Simulation summary

## orthorhombic MgCd$_{2}$Se$_{3}$ (Imm2)
r²SCAN+rVV10 results
remark: no self-trapped carrier was found
self-trapped hole (STH) binding energy: 0.00 eV